Simulation summary

r²SCAN predicts that BaNb₄O₆ in Cmmm, #65 has a density of states within about 0.4 eV of the Fermi level of 0.235 states/eV per atom. r²SCAN gives AgAlTe2 in I-42d a bulk modulus of 47 GPa. r2SCAN+rVV10 gives SnIrTe4 in C2/m a plasma frequency of 3.10 eV, a rms Fermi velocity of 5.00 ×10⁵ m/s, a resistivity times mean free path of 27.5 ×10⁻¹⁶ Ω m², a lowest plasma frequency of 2.51 eV, a highest plasma frequency of 3.41 eV and a resistivity times mean free path along best axis of 23.4 ×10⁻¹⁶ Ω m². r2SCAN+rVV10 gives CsHgScBr₆ in P312, #149 a hole mass (in the ab plane) of 4.3 m_e and a hole mass (along c) of 19 m_e. r²SCAN gives a neutral Ir vacancy in BaIrO3 in C2/c (site 8f at 0.01 0.34 0.15, Ir-rich) a unrelaxed formation energy of 3.38 eV and a change of net moment of 3.1 μB. PBEsol gives YCoF₆ in R-3, #148 (on the lattice of InCoF6) a lowest optical phonon at the zone centre (negative if imaginary) of 119.2 cm⁻¹. r²SCAN gives GaOF in P4₁2₁2, #92 a mean Bader basin volume (Ga) of 7.4 Å³, a mean Bader basin volume (O) of 13.3 Å³ and a mean Bader basin volume (F) of 12.7 Å³. r2SCAN+rVV10 gives Sr₅As₂OSe in Cmc2₁, #36 a nearest neighbours (Sr–O) of 2.32 Å, a nearest neighbours (Sr–Se) of 3.01 Å and a nearest neighbours (Sr–As) of 3.17 Å. r²SCAN predicts that Hf₅In₂Al in I4/mmm, #139 has a colour CIELAB (L*) of 77, a colour CIELAB (a*) of 1, a colour CIELAB (b*) of 3 and a colour CIELAB (C*) of 3. r²SCAN predicts that Mg2HgS3 in Fdd2 has a volume of 24 Å³/atom. r²SCAN predicts that Ti₃MnC₂As₂ in P3m1, #156 has a bulk modulus of 168 GPa. r2SCAN+U gives a (101) slab of melilite-type Ba₂FeGe₂O₇ (terminated by O over Ba, 2 O, Ge and FeO) an outer atoms move out from slab middle (O) of -0.15 Å. r2SCAN+SOC predicts that BaSrGe in Pnma, #62 (remark: The undoped crystal's own electrons and holes change the coefficient by 10 μV/K or more up to 10¹⁸ per cm³ at 300 K, up to 10¹⁹ at 600 K and up to 10²⁰ at 900 K, and the second set's often at heavier doping and lower temperature too. Those values, of which some even have their sign reversed, hang on the gap, and on giving electrons and holes the same relaxation time. r2SCAN usually makes a gap too narrow. HSE06 gives these bands a gap of 0.36 eV) has a undoped Seebeck coefficient (a, 300 K) of -160 μV/K, a undoped Seebeck coefficient (a, 600 K) of -67 μV/K, a undoped Seebeck coefficient (b, 300 K) of 4 μV/K and a undoped Seebeck coefficient (b, 900 K) of -36 μV/K. DSH+SOC gives zinc-blende BeSe in F-43m a calculated band gap of 3.8 eV. Experimentally, BeSe (F-43m) has a band gap of 4.3 eV (adamantine, 300 K). r²SCAN gives SrIn₂GeO₆ in P2₁/c, #14 an energy of formation of -2.1 eV/atom. r²SCAN predicts that SrRh5P3 in Cmcm has a nearest neighbours (Rh–P) of 2.21 Å and a nearest neighbours (Sr–P) of 3.23 Å. r²SCAN predicts that a (10-14) slab of PrTiN₂ in R-3m, #166 (remark: on (10−14), with the saddle 0.47 eV below the gas) has a barrier to splitting gaseous NH3 in r2SCAN of 0.00 eV. r²SCAN predicts that CoZn₃ in P6₃/mmc, #194 has a width of hyperbolic range of 0.00 eV and a mean interband ε2 from 800 to 2500 nm of 49. r²SCAN gives NaTl2ScF6 in Fm-3m a calculated band gap of 5.0 eV. r²SCAN predicts that Pd₈Ag in I4/mmm, #139 has an absorption of a small sphere in water (400 to 700 nm) of 17 μm²/μm³ and an absorption of a small sphere in water (700 to 1350 nm) of 3.4 μm²/μm³. r²SCAN predicts that ScZr₂ in Cmcm, #63 has an interband ε2 (0.5 eV) of 59, an interband ε2 (0.75 eV) of 53, an interband ε2 (1 eV) of 35, an interband ε2 (1.25 eV) of 27, an interband ε2 (1.5 eV) of 26 and an interband ε2 (2 eV) of 26. r2SCAN+U predicts that AcWO4 in C2/c has a mean Bader charge (Ac) of 2.36 e, a mean Bader charge (W) of 2.79 e and a mean Bader charge (O) of -1.29 e. r²SCAN predicts that SrCu₅Si₂ in Immm, #71 has an interband ε2 (0.5 eV) of 49, an interband ε2 (0.75 eV) of 29, an interband ε2 (1 eV) of 20, an interband ε2 (1.25 eV) of 15, an interband ε2 (1.5 eV) of 13 and an interband ε2 (2 eV) of 12. r²SCAN predicts that SrNiSi₃ in I4mm, #107 has an electrons per atom (filled shells, Ni 3d) of 8.9, a band centre from the Fermi level (filled shells, Ni 3d) of -2.47 eV, an electrons per atom (filled shells, Si 3p) of 3.0 and a band centre from the Fermi level (filled shells, Si 3p) of -3.67 eV. PBEsol gives Zr3CN2 in P-6m2 an energy of formation of -1.5 eV/atom. PBEsol predicts that Ba₉SnO₁₀ in P2₁, #4 has a density of 6.14 g/cm³ and an energy above competing phases of 24 meV/atom. r2SCAN+SOC gives Ag2CoCr2S6 in C2/m a magnetic anisotropy constant of 0.15 MJ/m³, a magnetic anisotropy energy of 0.097 meV per magnetic atom, a magnetic anisotropy field of 1.3 T, a magnetic hardness parameter of 1.57, a bound on the energy product of 15 kJ/m³ and a spin magnetisation of 0.27 T. r²SCAN gives Sr₃V₂O₃S₄ in P6₃, #173 (at 600 K) a frequency below which heat is carried (50%) of 35 cm-1 and a frequency below which heat is carried (90%) of 183 cm-1. HSE06 gives interstitial H (Hᵢ) in BaAsSe₃ in P2₁/c, #14 a transition level above valence band (+1/-1) of 1.45 eV and a transition level below conduction band (+1/-1) of 0.96 eV. LAK predicts that Heusler MnCo₂Si (+1% biaxial strain in the (001) plane) has a density of states within about 0.2 eV of the Fermi level of 0.277 states/eV per atom, a mean Fermi velocity of 5.872 10⁵ m/s, a spin polarisation near the Fermi level of 85.60 % and a largest spin moment on one atom of 3.220 μB. In experiments on unstrained MnCo2Si (Heusler, Fm-3m), the ordered moment is 3.57 μB (for Mn). HSE06 predicts that a (010) slab of β-CaB₄O₇ (terminated by 2 O over CaB₂, from the bulk band edges) has a surface electron affinity of -0.3 eV. r2SCAN+U+rVV10 gives CsCoBr₃ in C2/m, #12 an energy above hull of 34 meV/atom and a density of 4.23 g/cm³.